Calculations on α-platinic oxide (P-3m1) with r2SCAN+rVV10 yield a unit cell volume of 33.96 Å³ and a number of atoms in the cell of 3.